Computed values

HgBe4Te5 (P21) by HSEsol => total magnetic moment 0.00 μB per formula unit
beryllium zirconium nitride Be4ZrN4 (No. 62) by r2SCAN meta-GGA => total spin moment 0.00 μB per formula unit
iron gallium antimonide Fe5Ga2Sb2 (No. 84) by r2SCAN meta-GGA => magnetic moment 12.43 μB per formula unit
PdO2 (Pnnm) by rev-vdW-DF2 => total magnetic moment 0.00 μB per formula unit
MnAs2 (Pnnm) by r2SCAN meta-GGA => net moment per formula unit 0.00 μB
actinium boride AcB6 (No. 221) by r2SCAN meta-GGA => magnetic moment 0.00 μB per formula unit
nickel palladium telluride NiPd2Te2 (No. 194) by r2SCAN+rVV10 (remark: the magnetic order is undecided) => total magnetic moment 0.21 μB/formula unit
MnFeGa2F10 (C2/m) by GGA-PBE (remark: another spin order may be lower) => net magnetic moment 9.00 μB/formula unit